First-principles data

compound; symmetry; case; method; remark; result
SrSc₂S₄ (strontium scandium sulfide); Pnma, No. 62; point defect Scᵢ; r2SCAN with HSE06 band edges; further charges may be stable; "number of unpaired spins in charge state +3 0.00; number of unpaired spins in charge state +2 1; number of unpaired spins in charge state +1 2"
Na₂LiPdF₆ (sodium lithium palladium fluoride); P2₁/c, No. 14; -; r2SCAN shifted to the HSE06 gap; -; "direct absorption onset at α = 1 μm⁻¹ 2.87 eV; calculated absorption edge offset above Eg 0.07 eV; direct absorption onset at α = 10 μm⁻¹ 5.62 eV; α_dir(589 nm) 0.00 per μm; maximum theoretical PV efficiency for a 0.5-micrometer-thick absorber (direct absorption only) 2.7 %"
TiNi4Ge; C2/m; -; DFT (r2SCAN); -; "Vzz(Ti) -1.82 ×10²¹ V/m²; asymmetry parameter η of the Ti EFG tensor 0.53; absolute value of the nuclear quadrupole coupling constant of titanium 10.9 MHz; Ti NQR frequency ν_NQR (highest line) 2.26 MHz; Vzz(Ge) -5.91 ×10²¹ V/m²; asymmetry parameter η of the Ge EFG tensor 0.24"
Ni6Cu5Ga; Immm; -; DFT (r2SCAN); -; atomic volume 11.0 Å³/atom